First-principles data

| crystal | space group | functional | result |
|---|---|---|---|
| Sb2Al5P4As3 | R3m | DFT-r2SCAN | conventional cell volume (hexagonal axes, Z = 3) 1012 Å³ |
| GaAl3As4 | #121 | DFT (LDA) | cell volume 356.8 Å³; number of formula units Z 2 |
| AuTe2Cl | #63 | r²SCAN+rVV10 | unit-cell volume (16 atoms) 432.8 Å³ |
| In3Ga2AsBi4 | R3m | PET-MAD-S 1.6 (machine-learned potential) | unit cell volume (hexagonal axes) 1013 Å³; number of formula units Z 3 |
| CuSnO3 | Pca21 | MACE-MPA-0 (machine-learned potential) | cell volume 225.8 Å³; number of atoms in the cell 20; volume per atom 11.29 Å³ |
| ScTi4P5 | #164 | r²SCAN+rVV10 | cell volume V 958.8 Å³; number of formula units Z 6; volume per atom 15.98 Å³ |
| ordered In0.5Ga0.25Al0.25As0.5P0.5 | #25 | PBE+D3 | volume of the unit cell 195.6 Å³; number of atoms in the cell 8 |
| MoRu2 | #12 | DFT-PBEsol | unit cell volume (Z = 4) 167.8 Å³ |